Calculations on Mg5S4Se (R3m) with PET-MAD-S 1.6 (machine-learned potential) yield a conventional cell volume (hexagonal axes) of 702.1 Å³ and a number of formula units Z of 3.
With r2SCAN+rVV10, we obtain for gamma-FeO(OH) (Cmc21) a cell volume V of 145.6 Å³, a number of formula units Z of 4 and a volume per atom of 9.100 Å³.
With DFT-PBEsol, we obtain for rutile-type O₂Zr (P4₂/mnm) a unit cell volume (Z = 2) of 76.29 Å³.
Calculations on Ba3Al2Ge4 (P31m) with DFT-r2SCAN yield a cell volume of 254.3 Å³, a number of atoms in the cell of 9 and a volume per atom of 28.26 Å³.
Calculations on C₂₄H₂₀Br₂O₆ (P-1) with r2SCAN+rVV10 yield a volume of the conventional unit cell of 507.5 Å³ and a number of formula units Z of 1.
With DFT-r2SCAN, we obtain for Y3RhGe2 (Pnma) a cell volume V (Z = 4) of 553.4 Å³.
With HSE06+D3(BJ), we obtain for BiSe₃Sn (R-3) a unit cell volume (hexagonal axes) of 828.3 Å³, a number of formula units Z of 6 and a volume per atom of 27.61 Å³.
With vdW-DF2, we obtain for MoSi₃V₄ (I4/mcm) a volume of the conventional unit cell of 456.2 Å³, a number of atoms in the cell of 32 and a volume per atom of 14.26 Å³.
Calculations on CuZnZr₂ (P4/mmm) with AM05 yield a unit cell volume of 69.30 Å³, a number of atoms in the cell of 4 and a volume per atom of 17.33 Å³.
With PET-OMAD-S (machine-learned potential), we obtain for Cd₄PbSe₅ (Imm2) a unit cell volume (20 atoms) of 599.6 Å³.
Calculations on Hg2SiTe4 (I-42m) with DFT-HSE06 yield a unit cell volume of 485.2 Å³ and a number of formula units Z of 2.
Calculations on CdZn4S2Se3 (Imm2) with PBEsol+D3(BJ) yield a cell volume of 428.9 Å³, a number of formula units Z of 2 and a volume per atom of 21.44 Å³.